Computed values

r2SCAN+rVV10 gives trigonal yttrium monoxide (YO) in P-3m1, trigonal an E_f of -3.19 eV atom⁻¹.
DFT (r2SCAN) gives monoclinic Y4Sc3Pd2 in C2/m, monoclinic an E_f of -0.36 eV atom⁻¹.
hybrid DFT (HSE06) gives trigonal Ge6S5Se in P-3m1, trigonal an E_f of -0.13 eV atom⁻¹.
r2SCAN+rVV10 predicts that tetragonal sodium teflate (NaTeOF5) in P4/n, tetragonal has an E_f of -2.17 eV atom⁻¹.
DFT (r2SCAN) gives monoclinic Na2ZnBe2O4 in C2/m, monoclinic an E_f of -2.12 eV atom⁻¹.
DFT (r2SCAN) predicts that monoclinic Sr6PtAg2 in P2_1/c, monoclinic has an E_f of -0.37 eV atom⁻¹.
DFT (r2SCAN) predicts that monoclinic Ba8SrAu4RuO16 in Cm, monoclinic has an E_f of -1.91 eV atom⁻¹.
DFT (r2SCAN) predicts that Ca3Mg2Li2P4 in P-3m1 has an E_f of -1.16 eV atom⁻¹.
r2SCAN+U+rVV10 gives monoclinic CuF2·2H2O in C2/m, monoclinic an E_f of -1.38 eV atom⁻¹. Experiment gives it a formation enthalpy of -274.5 kcal/mol for CuF2(H2O)2 (298 K).
vdW-DF-cx predicts that rhombohedral Ag3NO3Se in R3c, rhombohedral (remark: doubtful: it includes the strain energy of another functional's geometry) has an E_f of 0.10 eV atom⁻¹.
DFT (r2SCAN) predicts that Mg5Pd2Sn2 in Cmce has an E_f of -0.34 eV atom⁻¹.
DFT (r2SCAN) predicts that tetragonal LaGa6Zn in P4/mmm, tetragonal has an E_f of -0.37 eV atom⁻¹.
DFT (r2SCAN) gives orthorhombic CaZnSe2 in Pnma, orthorhombic an E_f of -1.45 eV atom⁻¹.
DFT (r2SCAN) gives tetragonal TaRhRu2 in I-4m2, tetragonal an E_f of -0.29 eV atom⁻¹.
DFT (r2SCAN) gives TaBO4 in I41/amd an E_f of -2.93 eV atom⁻¹.
DFT (r2SCAN) gives orthorhombic HfTa2Ru in Immm, orthorhombic an E_f of -0.36 eV atom⁻¹.
OFR2 predicts that hexagonal Y3Ir2NiAl3 in P-62m, hexagonal (remark: doubtful: it includes the strain energy of another functional's geometry) has an E_f of -0.83 eV atom⁻¹.
DFT (r2SCAN) gives CuCdF4 in I4/mcm an E_f of -2.17 eV atom⁻¹.
DFT (r2SCAN) gives orthorhombic Sc6NiPd5 in Immm, orthorhombic an E_f of -0.83 eV atom⁻¹.
DFT (r2SCAN) gives Sn3Si3Bi in P1 an E_f of 0.07 eV atom⁻¹.
DFT (r2SCAN) predicts that orthorhombic La2RuAg in Amm2, orthorhombic has an E_f of -0.26 eV atom⁻¹.
r2SCAN+rVV10 predicts that Zr6CuSn2 in P-62m has an E_f of -0.42 eV atom⁻¹.
DFT (r2SCAN) predicts that zircon-type gadolinium vanadate has an E_f of -3.25 eV atom⁻¹.
PET-OMat-S (machine-learned potential) predicts that Sc2BiS4 in C2/m has an E_f of -1.35 eV atom⁻¹.